{"formula": "3C-silicon carbide", "sg": "F-43m, #216", "case": "H at an interstitial site paired with a P substitutional on Si", "xc": "r2SCAN", "complex binding energy (P_Si⁺ + H_i⁺ → (P_Si-H_i)²⁺, positive = bound) [eV]": -0.36, "complex binding energy (P_Si⁺ + H_i⁻ → (P_Si-H_i)⁰, positive = bound) [eV]": 0.40}
{"formula": "ordered Hf0.5Zr0.5O2", "sg": "Pc, #7", "case": "Sc substitutional on Hf paired with a Ga substitutional on Hf, ordered alloy", "xc": "HSE06", "remark": "the host may rearrange around Ga_Hf–Sc_Hf(+1); a lower state of Ga_Hf–Sc_Hf(+1) may be missing; the host may rearrange around Ga_Hf(+1); the host may rearrange around Sc_Hf(+1)", "complex binding energy (Fermi level at the host's own trapped hole's level, positive = bound) [eV]": 0.91}